DFT results

r²SCAN+rVV10 gives amorphous As38Si29Se33 (remark: a learned potential made the glass) a constant-volume specific heat (harmonic approximation, 100 K) of 0.223 kJ/(kg K), a constant-volume specific heat (harmonic approximation, 150 K) of 0.284 kJ/(kg K), a constant-volume specific heat (harmonic approximation, 200 K) of 0.321 kJ/(kg K), a constant-volume specific heat (harmonic approximation, 250 K) of 0.343 kJ/(kg K), a constant-volume specific heat (harmonic approximation, 300 K) of 0.358 kJ/(kg K) and a constant-volume specific heat (harmonic approximation, 400 K) of 0.374 kJ/(kg K).
r²SCAN+rVV10 predicts that (In2O3)0.571(Ga2O3)0.333(SnO2)0.095 glass (remark: a learned potential made the glass) has a constant-volume specific heat (harmonic approximation, 100 K) of 0.174 kJ/(kg K), a constant-volume specific heat (harmonic approximation, 150 K) of 0.254 kJ/(kg K), a constant-volume specific heat (harmonic approximation, 200 K) of 0.316 kJ/(kg K), a constant-volume specific heat (harmonic approximation, 250 K) of 0.362 kJ/(kg K), a constant-volume specific heat (harmonic approximation, 300 K) of 0.395 kJ/(kg K) and a constant-volume specific heat (harmonic approximation, 400 K) of 0.437 kJ/(kg K).
r²SCAN+rVV10 predicts that Ge25Si8Se33S34 glass (remark: a learned potential made the glass) has a constant-volume specific heat (harmonic approximation, 100 K) of 0.242 kJ/(kg K), a constant-volume specific heat (harmonic approximation, 150 K) of 0.308 kJ/(kg K), a constant-volume specific heat (harmonic approximation, 200 K) of 0.348 kJ/(kg K), a constant-volume specific heat (harmonic approximation, 250 K) of 0.373 kJ/(kg K), a constant-volume specific heat (harmonic approximation, 300 K) of 0.389 kJ/(kg K) and a constant-volume specific heat (harmonic approximation, 400 K) of 0.407 kJ/(kg K).
r²SCAN gives glassy Co60Zr12Mo8Si20 (remark: a learned potential made the glass) a constant-volume specific heat (harmonic approximation, 100 K) of 0.220 kJ/(kg K), a constant-volume specific heat (harmonic approximation, 150 K) of 0.298 kJ/(kg K), a constant-volume specific heat (harmonic approximation, 200 K) of 0.341 kJ/(kg K), a constant-volume specific heat (harmonic approximation, 250 K) of 0.365 kJ/(kg K), a constant-volume specific heat (harmonic approximation, 300 K) of 0.380 kJ/(kg K) and a constant-volume specific heat (harmonic approximation, 400 K) of 0.396 kJ/(kg K).
r²SCAN+rVV10 predicts that Ge28Te72 glass (remark: a learned potential made the glass) has a constant-volume specific heat (harmonic approximation, 500 K) of 0.220 kJ/(kg K) and a constant-volume specific heat (harmonic approximation, 600 K) of 0.221 kJ/(kg K).
r²SCAN+rVV10 gives amorphous Sb14Sn10Te76 (remark: a learned potential made the glass) a constant-volume specific heat (harmonic approximation, 100 K) of 0.171 kJ/(kg K), a constant-volume specific heat (harmonic approximation, 150 K) of 0.185 kJ/(kg K), a constant-volume specific heat (harmonic approximation, 200 K) of 0.190 kJ/(kg K), a constant-volume specific heat (harmonic approximation, 250 K) of 0.193 kJ/(kg K), a constant-volume specific heat (harmonic approximation, 300 K) of 0.195 kJ/(kg K) and a constant-volume specific heat (harmonic approximation, 400 K) of 0.196 kJ/(kg K).
r²SCAN+rVV10 predicts that Si60B11N21H8 glass (at.%, 2.279 g/cm3) (remark: a learned potential made the glass; the alloy has partly unmixed) has a constant-volume specific heat (harmonic approximation, 500 K) of 0.966 kJ/(kg K) and a constant-volume specific heat (harmonic approximation, 600 K) of 1.02 kJ/(kg K).
r²SCAN+rVV10 gives (HfO2)0.408(Al2O3)0.197(TiO2)0.276(Y2O3)0.118 glass (remark: a learned potential made the glass) a constant-volume specific heat (harmonic approximation, 500 K) of 0.513 kJ/(kg K) and a constant-volume specific heat (harmonic approximation, 600 K) of 0.533 kJ/(kg K).